First-principles data

When C4H7BrINSe2 (Cc) is calculated with HSE06, the volume of the unit cell (Z = 4) is 1108 Å³.
When Bi2ZnB2O7 (Pba2) is calculated with BLYP, the volume of the unit cell (Z = 4) is 626.9 Å³.
When weissbergite (thallium antimony sulfide) is calculated with r2SCAN, the volume of the unit cell is 447.4 Å³ and the number of atoms in the cell is 16.
We ran PBE+D3(BJ) on PtSeTe (P3m1) and found that its volume of the unit cell is 65.30 Å³ and its number of formula units Z is 1.
When Li3CuS2 (Ibam) is calculated with r2SCAN, the volume of the unit cell is 384.2 Å³ and the number of atoms in the cell is 24.
We ran r2SCAN on GaSbS2 (R-3m) and found that its volume of the unit cell (hexagonal axes) is 266.4 Å³ and its number of formula units Z is 3.
When Na2UNpO6 (P21/c) is calculated with r²SCAN+U, the volume of the unit cell is 281.2 Å³ and the number of formula units Z is 2.
We ran PET-OMat-S (machine-learned potential) on Na2LiNi3O6 (P-1) and found that its volume of the unit cell (Z = 1) is 116.9 Å³.
We ran GFN1-xTB (tight binding) on Al4P3Bi (R3m) and found that its volume of the unit cell (hexagonal axes) is 593.9 Å³ and its number of formula units Z is 3.
We ran PBEsol on SrRuN (P42/mmc) and found that its volume of the unit cell (Z = 2) is 106.1 Å³.
We ran PBEsol on CoNiSi2 (P21) and found that its volume of the unit cell is 86.29 Å³ and its number of atoms in the cell is 8.
When K2MgS2 (Ibam) is calculated with r²SCAN+rVV10, the volume of the unit cell (Z = 4) is 541.8 Å³ and the volume per atom is 27.09 Å³.
When Na2CuFeF7 (Cc) is calculated with r²SCAN+U, the volume of the unit cell is 1102 Å³ and the number of formula units Z is 8.
We ran PBEsol on Te3Se (Im-3m) and found that its volume of the unit cell is 230.5 Å³, its number of formula units Z is 2 and its volume per atom is 28.82 Å³.
When Lu2Sc2HfN4 (Cm) is calculated with PET-OMat-S (machine-learned potential), the volume of the unit cell is 248.3 Å³ and the number of atoms in the cell is 18.
When Cs2NaTiCl6 (Fm-3m) is calculated with PBE, the volume of the unit cell (Z = 4) is 1180 Å³ and the volume per atom is 29.51 Å³.